| formula | space group | theory | α_R (CBM, r2SCAN) [eV Å] | fraction of the CBM spin texture along a single axis (r2SCAN) [%] | overall single-axis fraction of the CBM spin texture (r2SCAN) [%] | valley splitting at the valence band maximum (r2SCAN) [meV] |
|---|---|---|---|---|---|---|
| Cd3I3P | Pm | r2SCAN with spin-orbit coupling | 0.22 | 64 | 64 | 0.000 |
| bismuth tellurium chloride | P6_3mc | r2SCAN with spin-orbit coupling | 1.74 | 50 | 50 | 0.000 |